DFT results

Formula; Symmetry; Case; Theory; Remark; Result
monoclinic Mg2Pd4Sn3; C2/m; -; DFT (r2SCAN); -; "CIE 1976 lightness 79; CIELAB red-green coordinate a* -2; CIELAB b* 10; chroma C* 10"
film of Fm-3m YB12(110) on P-4m2 InGaSb2(100) [zincblende (110)]; -; -; r²SCAN+rVV10; -; smallest cross-interface atomic separation 2.05 Å
trigonal K6O2S; P-31m; under 6 GPa pressure; SG4; -; lowest q = 0 optical phonon frequency ν_opt (minus sign if imaginary) -111.6 cm⁻¹
orthorhombic AuInSnSe3; Cmcm; holes; r²SCAN + SOC; The undoped crystal's own electrons and holes change the coefficient by 10 μV/K or more up to 10¹⁹ per cm³ at 600 K and up to 10¹⁹ at 900 K, and the second set's often at heavier doping and lower temperature too. Those values hang on the gap, and on giving electrons and holes the same relaxation time. r2SCAN usually makes a gap too narrow. HSE06 gives these bands a gap of 0.63 eV; "S at carrier concentration 1e+18 cm⁻³ and T = 900 K 12 μV K⁻¹; S at carrier concentration 1e+19 cm⁻³ and T = 900 K 129 μV K⁻¹; S at carrier concentration 1e+20 cm⁻³ and T = 900 K 179 μV K⁻¹; S at carrier concentration 1e+21 cm⁻³ and T = 900 K 58 μV K⁻¹"
orthorhombic Ca2IrO4; Cmmm; -; hybrid DFT (HSE06); -; maximum absolute site-projected moment within Ir spheres 0.53 μ_B
orthorhombic La2AgGeSe5; Cmc21; -; r²SCAN+rVV10; -; "d_NN(Ge–Se) 2.43 Å; d_NN(Ag–Se) 2.63 Å; d_NN(La–Se) 2.99 Å"
monoclinic BaLa2Ge2S8; Cc; -; r²SCAN + SOC; -; r2SCAN band gap with spin-orbit coupling 2.72 eV
tetragonal MnAu4; I4/m; (101) face, Au-terminated, with Au, Au and Mn beneath; DFT (r2SCAN); -; WF 4.9 eV
monoclinic Ca4SmO(BO3)3; Cm; -; DFT (r2SCAN); -; ε(0) 10
orthorhombic Fe5Si3; Pbam; (041) face; DFT (r2SCAN); -; E_surf 1.7 J/m2
hexagonal YbAgSn; P-6m2; -; DFT (r2SCAN); -; bulk resistivity times mean free path along the axis where the product is largest 46.9 ×10⁻¹⁶ Ω m²
Zr3AlC2 MAX phase; -; neutral vacant Zr site (VZr), under Zr-rich growth conditions, lattice site 4f (1/3, 2/3, 0.13); DFT (r2SCAN); -; defect formation energy (no ionic relaxation) 6.42 eV
monoclinic Ca3Ga3Si; C2/m; -; DFT (r2SCAN); -; "interband ε_2 at 3 eV 15; interband ε_2 at 5 eV 5.8"
rhombohedral LaPd2Si; R-3m; -; LDA+SOC; -; calculated band gap E_g 0.0 eV
tetragonal VFeAu; I4mm; -; DFT (r2SCAN); -; "V-site V_zz 0.50 ×10²¹ V/m²; V quadrupolar asymmetry parameter η_Q 0.00; absolute value of eQV_zz/h at the vanadium nucleus 0.635 MHz; highest nuclear quadrupole resonance frequency of vanadium 0.136 MHz; Fe-site V_zz 0.20 ×10²¹ V/m²; Fe quadrupolar asymmetry parameter η_Q 0.00"
Sc6CP2Se3; C2/m; -; DFT (r2SCAN); -; "Sc 3d projected DOS at the Fermi level (states/eV per Sc atom) 0.62; C 2p projected DOS at the Fermi level (states/eV per C atom) 0.051; P 3p projected DOS at the Fermi level (states/eV per P atom) 0.064; Se 4p projected DOS at the Fermi level (states/eV per Se atom) 0.068"